Computed values

We ran r2SCAN+U on YFe<sub>2</sub>O<sub>4</sub> in #2 and found that its mean Bader charge on yttrium atoms is 2.23 e, its mean Bader charge on iron atoms is 1.65 e and its mean Bader charge on oxygen atoms is -1.38 e.
When NaPb<sub>2</sub>YBr<sub>8</sub> in #10 is calculated with r2SCAN+rVV10, the E<sub>hull</sub> is 35 meV/atom, the cohesive energy (E<sub>coh</sub>) is 3.46 eV per atom, the ρ<sub>calc</sub> is 4.77 g cm⁻³ and the formation enthalpy with spin-orbit coupling is -1.454 eV per atom.